First-principles data

According to HSE06, ordered MgSn0.5Ge0.5O3 (R3, #146) (remark: doubtful: it includes the strain energy of another functional's geometry) has an energy of mixing from MgGeO3 and MgSnO3 in the R-3 structure of 12.52 meV/atom.